Task: estimate the r²SCAN, Reuss's bound at 300 K result for tetragonal LiGaO₂ (space group I-42d).
Answer: r2SCAN Reuss-averaged bulk modulus at 300 K 90.5 GPa

Task: estimate the r²SCAN, Reuss's bound at 300 K result for chalcopyrite MgSiAs₂.
Answer: r2SCAN Reuss-averaged bulk modulus at 300 K 63.4 GPa